Calculated properties

At the r²SCAN+rVV10 level, Si2Te (Cmcm) shows a unit cell volume of 310.4 Å³ and a number of atoms in the cell of 12.